Simulation summary

Sr2La2CoW2O12 in R-3m was studied in r2SCAN+U, where its m_e* equals 1.60 m0. Within r2SCAN meta-GGA, SrBe2As2 in #164 is found to have a m_e* of 0.43 m0. Within rMS-RPBEl, C17H10N5O8Se4 in #2 (at the lattice parameters of C17H10N5O8S4) (remark: doubtful) is found to have a m_e* of 5.83 m0. Ga2BN3 in #44 (under 7.5 GPa) was studied in HSE06 hybrid DFT, where its m_e* equals 0.38 m0. Na2CrZr2Se6 in #12 was studied in r2SCAN meta-GGA, where its m_e* equals 1.10 m0. BaAl2Ti2O8 in #147 was studied in DFT (PBEsol) (remark: doubtful), where its m_e* equals 5.18 m0. CsCdNpTe3 in #63 was studied in r2SCAN+rVV10, where its m_e* equals 2.60 m0. iridium(III) bromide in #162 was studied in r2SCAN+rVV10, where its m_e* equals 1.40 m0. Within optB88-vdW, InBAl3N5 in #160 is found to have a m_e* of 0.36 m0. Within TASK, C5H5ClIAs in #11 (under 3 GPa) (remark: doubtful) is found to have a m_e* of 1.36 m0. PtCOCl2 in #84 was studied in r2SCAN+rVV10, where its m_e* equals 7.90 m0. Within r2SCAN meta-GGA, LaYS2F2 in #99 is found to have a m_e* of 0.46 m0.